## OsAlO4 (No. 14)
PBEsol results
cell volume: 117.6 Å³
number of formula units Z: 2

## FeCo2Ni5 (No. 6)
MACE-MPA-0 (machine-learned potential) results
unit cell volume: 88.59 Å³
number of formula units Z: 1

## YbCl2 (No. 61)
PBEsol results
unit cell volume: 573.6 Å³
number of atoms in the cell: 24

## ZrSi2O6 (C222)
PBE results
unit-cell volume: 315.6 Å³
number of formula units Z: 2

## Rb2PdHg2Cl8 (No. 12)
PBEsol results
unit cell volume: 714.5 Å³
number of formula units Z: 2

## wurtzite AlSb
PBE+D3(BJ) results
unit cell volume: 116.6 Å³
number of atoms in the cell: 4
volume per atom: 29.16 Å³

## Sc2TeSe (P-6m2)
PET-OMAD-S (machine-learned potential) results
cell volume: 88.46 Å³
number of atoms in the cell: 4

## Ti3Zn (No. 221)
r2SCAN results
volume of the conventional unit cell (4 atoms): 64.17 Å³

## Sr2TiRuO6 (P4/mmm)
LDA results
volume of the unit cell: 115.3 Å³
number of atoms in the cell: 10

## hexagonal MnCoGe (No. 194)
PET-OMat-S (machine-learned potential) results
conventional cell volume (6 atoms): 73.82 Å³

## InGa2Te2 (No. 8)
HSE06 results
unit cell volume (10 atoms): 270.1 Å³

## NaCu3S2 (No. 166)
PBEsol results
unit cell volume (hexagonal axes, Z = 3): 292.4 Å³

## TiNbO4 (No. 109)
r2SCAN results
volume of the conventional unit cell: 268.3 Å³
number of atoms in the cell: 24

## Sn2TeSe (No. 123)
SevenNet-l3i5 (machine-learned potential) results
unit cell volume: 121.2 Å³
number of atoms in the cell: 4

## YPd7Sn2 (No. 139)
r2SCAN results
cell volume (Z = 2): 368.0 Å³

## trigonal Te (No. 152)
LDA results
unit-cell volume: 93.22 Å³
number of atoms in the cell: 3

## T′-La2PdO4 (No. 139)
r2SCAN results
volume of the conventional unit cell: 209.2 Å³
number of atoms in the cell: 14

## pyrite-type PdSe2
r2SCAN results
volume of the conventional unit cell: 242.6 Å³
number of formula units Z: 4
volume per atom: 20.22 Å³

## BaSrTi2O6 (Amm2)
CHGNet 0.3.0+D3(BJ) (machine-learned potential) results
unit cell volume (20 atoms): 251.4 Å³
volume per atom: 12.57 Å³

## Li2TeI6 (No. 148)
optB88-vdW results
unit-cell volume (hexagonal axes, 27 atoms): 978.5 Å³

## Ta5W (No. 12)
r2SCAN results
cell volume V: 211.8 Å³
number of atoms in the cell: 12

## Ba2NbN3 (C2/c)
r2SCAN results
conventional cell volume: 968.2 Å³
number of atoms in the cell: 48

## Ca2SnO4 (Pbam)
PET-MAD-S 1.6 (machine-learned potential) results
volume of the unit cell: 182.4 Å³
number of formula units Z: 2
volume per atom: 13.03 Å³

## Ge5Si (No. 119)
PBEsol results
unit cell volume (12 atoms): 267.2 Å³
volume per atom: 22.26 Å³